Simulation summary

ThNiC2 [Amm2] | r2SCAN | volume of the unit cell (Z = 2): 107.1 Å³
PtCoO2 [R-3m, no. 166] | PET-OMAD-S (machine-learned potential) | conventional cell volume (hexagonal axes, 12 atoms): 120.8 Å³
Hf4AuZn [C2/m] | PBEsol | conventional cell volume: 233.1 Å³ | number of formula units Z: 2 | volume per atom: 19.42 Å³
Mg2GeSiO6 [Cc, no. 9] | MACE-MPA-0 (machine-learned potential) | conventional cell volume: 439.1 Å³ | number of formula units Z: 4
Sr2ZrTiO6 [Fm-3m] | r²SCAN+rVV10 | cell volume V: 517.5 Å³ | number of formula units Z: 4
Ca8Gd15AuO32 [Cm, no. 8] | r2SCAN | unit-cell volume (112 atoms): 1848 Å³
Fe2Pt2Ni5 [C2/m, no. 12] | MACE-MPA-0 (machine-learned potential) | volume of the unit cell (18 atoms): 223.1 Å³
TaNi2P [Pnma, no. 62] | r2SCAN | cell volume (Z = 4): 195.2 Å³
alpha-mercuric iodide [P42/nmc, no. 137] | rev-vdW-DF2 | cell volume V (Z = 2): 244.3 Å³ | volume per atom: 40.71 Å³
LiHgBr3 [C2/m] | PET-OMat-S+D3(BJ) (machine-learned potential) | conventional cell volume: 575.3 Å³ | number of formula units Z: 4
Al2NbB4 [Immm, no. 71] | PBEsol | cell volume V: 133.2 Å³ | number of atoms in the cell: 14 | volume per atom: 9.512 Å³
Mg2HgZn2Se5 [I-4m2] | r2SCAN | volume of the unit cell (20 atoms): 508.3 Å³
HfIr5In4 [P4/mmm, no. 123] | PBEsol | unit cell volume: 166.7 Å³ | number of formula units Z: 1
Sb2Se [P-3m1] | rev-vdW-DF2 | conventional cell volume (9 atoms): 261.2 Å³ | volume per atom: 29.02 Å³
Cd4SSe3 [R3m] | PET-MAD-S 1.6 (machine-learned potential) | unit cell volume (hexagonal axes, 24 atoms): 670.4 Å³
Hf3CN2 [C2/m, no. 12] | r2SCAN | cell volume V: 141.8 Å³ | number of atoms in the cell: 12 | volume per atom: 11.82 Å³
NbCuZn2 [Cmmm, no. 65] | r²SCAN+SOC | unit cell volume (8 atoms): 113.2 Å³ | volume per atom: 14.15 Å³
TiNbSe [P4/nmm, no. 129] | r²SCAN+D3(BJ) | cell volume: 109.5 Å³ | number of atoms in the cell: 6
Au5Zn [P-62m, no. 189] | TM | unit cell volume (Z = 1): 99.48 Å³ | volume per atom: 16.58 Å³
Ni3Cd3Te4 [Pm, no. 6] | PBEsol | conventional cell volume (Z = 1): 221.2 Å³ | volume per atom: 22.12 Å³
PtAgCuAl5 [P3m1, no. 156] | PBEsol | cell volume: 125.5 Å³ | number of atoms in the cell: 8
Pb4Te3S [Pm-3m, no. 221] | PET-OMAD-S (machine-learned potential) | cell volume: 254.1 Å³ | number of formula units Z: 1
Ni4SiGe3 [P21/m, no. 11] | PET-OMat-S (machine-learned potential) | unit-cell volume: 212.3 Å³ | number of atoms in the cell: 16
Rh2Si3Bi [P2/m] | r2SCAN | cell volume V (72 atoms): 1295 Å³